Computed values

Within r2SCAN+rVV10, CdTe (No. 180) is found to have a unit cell volume (Z = 3) of 184.9 Å³ and a volume per atom of 30.82 Å³.
BPO4 (Pc) was studied in GGA-PBE, where its unit-cell volume equals 131.0 Å³ and its number of formula units Z equals 2.
Pa3P4 (I-43d) was studied in r2SCAN meta-GGA, where its unit-cell volume equals 570.4 Å³, its number of formula units Z equals 4 and its volume per atom equals 20.37 Å³.
BaAl₂PbO₆ (No. 123) was studied in GGA-PBE, where its volume of the conventional unit cell equals 115.8 Å³ and its number of formula units Z equals 1.
CoPt₂Ge₄ (No. 12) was studied in GGA-PBEsol, where its unit cell volume (14 atoms) equals 219.6 Å³.
Within DFT-LDA, MgHgPbSiP₄ (No. 82) is found to have a unit cell volume of 367.1 Å³, a number of atoms in the cell of 16 and a volume per atom of 22.94 Å³.
Within MACE-MPA-0 (machine-learned potential), Ba₃Al₃SiGe₂ (No. 155) is found to have a unit cell volume (hexagonal axes) of 758.8 Å³ and a number of atoms in the cell of 27.
CuAlSi₂N₄ (No. 82) was studied in GGA-PBE, where its cell volume (16 atoms) equals 160.4 Å³ and its volume per atom equals 10.02 Å³.
VNb₂CN₂ (No. 139) was studied in r2SCAN meta-GGA, where its cell volume equals 124.9 Å³, its number of formula units Z equals 2 and its volume per atom equals 10.41 Å³.
Y₄Zr₃O₁₂ (No. 2) was studied in r2SCAN meta-GGA, where its volume of the unit cell (Z = 2) equals 500.1 Å³.
Within BEEF-vdW, β-NiAl is found to have a unit cell volume (2 atoms) of 24.36 Å³.
Within r2SCAN+rVV10, LiInSb₄ (No. 22) is found to have a cell volume V of 737.0 Å³, a number of formula units Z of 4 and a volume per atom of 30.71 Å³.
Li2CdSiSe4 (I-4) was studied in PET-MAD-S 1.6 (machine-learned potential), where its unit-cell volume (Z = 2) equals 387.9 Å³.
Within GGA-PBEsol, SrZnSSe (No. 160) is found to have a conventional cell volume (hexagonal axes, Z = 3) of 266.9 Å³.
Within r2SCAN meta-GGA, YbMg2 (P63/mmc) is found to have a conventional cell volume of 321.8 Å³ and a number of atoms in the cell of 12.
Within r2SCAN+rVV10, 1T-NbS2 (P-3m1) is found to have a volume of the unit cell (Z = 1) of 58.54 Å³.